- C15H12Br2N2 (P-1): r2SCAN+rVV10 nearest neighbours (C–H) 1.08 Å, nearest neighbours (C–C) 1.38 Å, nearest neighbours (C–N) 1.42 Å, nearest neighbours (C–Br) 1.90 Å
- TlSr2PuBr8 (P2/m): r2SCAN+U nearest neighbours (Pu–Br) 2.86 Å, nearest neighbours (Sr–Br) 3.00 Å, nearest neighbours (Tl–Br) 3.20 Å